Simulation summary

formula	space group	case	functional	result
Al₂BP₃	I4̄m2	[110]–[001] shear strain: +2.25%	GGA-PBEsol	total energy per atom referenced to zero strain 1.860 meV atom⁻¹; shear stress τ 1.537 GPa
Pnma PtSi(011) on Im-3m K(110)	-	-	r²SCAN+rVV10	W_sep 1.32 J/m^2; minimum distance across the interface d_min 3.24 Å; work function difference (PtSi minus K) 2.57 eV
monoclinic LaTaO₄(100)/half-Heusler VFeSb(110) stack	-	-	r²SCAN+rVV10	W_sep 1.27 J/m^2; minimum distance across the interface d_min 1.90 Å; interface dipole -0.776 eV
Tl4CrBr7	C2/m	-	r²SCAN+U+rVV10	electronic density of states N(EF) with SO coupling 0.16 per eV per atom